Simulation summary

tetragonal BiSrCs (No. 129); r2SCAN+rVV10; conventional cell volume (6 atoms) 294.9 Å³
InAlWO6 (P42nm); r2SCAN; conventional cell volume (18 atoms) 196.0 Å³
hexagonal Sn3V2Zr3B (No. 193); r2SCAN; unit-cell volume (Z = 2) 333.7 Å³; volume per atom 18.54 Å³
orthorhombic Zn2SnMgO4 (No. 25); rVV10; unit cell volume (8 atoms) 114.8 Å³; volume per atom 14.35 Å³
orthorhombic AuPt3O6 (No. 65); r2SCAN; conventional cell volume 236.2 Å³; number of atoms in the cell 20
Co3Ni4Pt (P2/m); EAM (force field); volume of the conventional unit cell (8 atoms) 90.05 Å³; volume per atom 11.26 Å³
RbKZnGe (Amm2); SevenNet-0+D3(BJ) (machine-learned potential); cell volume V (Z = 4) 503.4 Å³; volume per atom 31.46 Å³
orthorhombic Ni2CrBiO6 (No. 40); PBE+U; cell volume V 526.4 Å³; number of atoms in the cell 40; volume per atom 13.16 Å³
Sr2RuAgN (P4/mmm); HSE06; cell volume V (5 atoms) 112.6 Å³
ThCr2Si2-type Rh2BaAs2 (No. 139); r2SCAN; cell volume 214.1 Å³; number of atoms in the cell 10
HfSnO4 (I41/amd); r2SCAN; volume of the conventional unit cell (24 atoms) 309.7 Å³
K3Cu2S3 (P-62m); r2SCAN; cell volume V (8 atoms) 193.3 Å³
HfO2 (Pca21); PBE; volume of the unit cell (12 atoms) 134.1 Å³
tetragonal Al3AgNi2 (No. 123); MACE-MPA-0 (machine-learned potential); unit cell volume (Z = 1) 80.71 Å³; volume per atom 13.45 Å³
tetragonal Al5Rh3Pt2 (No. 123); PBEsol; unit cell volume 136.2 Å³; number of atoms in the cell 10
cubic TlLiGe (No. 216); PET-OMAD-S (machine-learned potential); volume of the conventional unit cell (Z = 4) 264.3 Å³; volume per atom 22.02 Å³
rhombohedral LuY3O6 (No. 146); PBEsol; cell volume V (hexagonal axes) 421.7 Å³; number of atoms in the cell 30
Pt5TlAs (P4/mmm); r2SCAN; unit-cell volume (Z = 1) 117.2 Å³; volume per atom 16.75 Å³
Pt5Co4Pd (P4/m); EAM (force field); volume of the conventional unit cell 131.6 Å³; number of formula units Z 1
tetragonal InCuGeSe4 (No. 82); PBE+D3(BJ); volume of the conventional unit cell (Z = 2) 352.3 Å³; volume per atom 25.16 Å³
rhombohedral NpO2F2 (No. 166); r2SCAN+rVV10; volume of the conventional unit cell (hexagonal axes, Z = 3) 226.8 Å³
orthorhombic Sn3AuLa2 (No. 69); r2SCAN; volume of the conventional unit cell 1366 Å³; number of formula units Z 8; volume per atom 28.45 Å³
orthorhombic AlMg3 (No. 69); EAM (force field); volume of the conventional unit cell (16 atoms) 336.3 Å³
Zn4SSeTe2 (P3m1); PET-OMAD-S (machine-learned potential); unit cell volume 389.2 Å³; number of formula units Z 2; volume per atom 24.33 Å³
orthorhombic perovskite HgKF3; r2SCAN; cell volume V 343.6 Å³; number of atoms in the cell 20; volume per atom 17.18 Å³
orthorhombic AlPt6Ti5 (No. 65); r2SCAN; cell volume 365.5 Å³; number of formula units Z 2
monoclinic Pt2K4Se3S (No. 5); PBEsol; unit cell volume 515.0 Å³; number of formula units Z 2; volume per atom 25.75 Å³
tetragonal AgKCl2 (No. 123); vdW-DF; unit-cell volume 113.4 Å³; number of formula units Z 1
rhombohedral VCu3Se3S (No. 160); r2SCAN; volume of the conventional unit cell (hexagonal axes, 24 atoms) 507.6 Å³
orthorhombic AuPd3Ni2 (No. 65); PET-OMat-S (machine-learned potential); cell volume (12 atoms) 172.6 Å³
cubic ZnO (No. 216); SevenNet-l3i5 (machine-learned potential); unit cell volume 99.10 Å³; number of atoms in the cell 8; volume per atom 12.39 Å³
orthorhombic AlLa2Te (No. 63); r2SCAN; unit cell volume (16 atoms) 519.8 Å³